r2SCAN+rVV10 gives the (001) surface plane of NiPdRaSi₂ (Pbcm, orthorhombic) (nonmagnetic calculation) a specific surface energy of 0.91 J m-2. r²SCAN predicts that the (112̄0) surface plane of Ge₂PbSi (P3m1, trigonal) (film thickness 6.3 Å) (remark: doubtful: it includes the strain energy of another functional's geometry) has a specific surface energy of 0.75 J m-2. SevenNet-0 (machine-learned potential) predicts that the (010) surface of In4GaPAs4 (Imm2) (4.2 Å film) has a specific surface energy of 0.38 J m-2. GGA-PBE predicts that the (100) surface plane of cuprostibite (dicopper antimonide) (film thickness 10.1 Å) has a specific surface energy of 0.75 J m-2.